Simulation summary

Calculations on cubic ZrCo4Cu (No. 216) with PBEsol yield a magnetization M of 0.69 Bohr magnetons per atom. With r²SCAN+rVV10, we obtain for tetragonal Ba3AlS5 (No. 140) a magnetization M of 0.11 Bohr magnetons per atom. Calculations on a (0001)-oriented trigonal MnPt2Ni9 surface (No. 164) (slab thickness = 18.6 Å) with PBEsol yield a magnetization M of 0.83 Bohr magnetons per atom. With PBEsol+SOC, we obtain for tetragonal Fe5Al4Si (No. 123) a magnetization M of 0.25 Bohr magnetons per atom.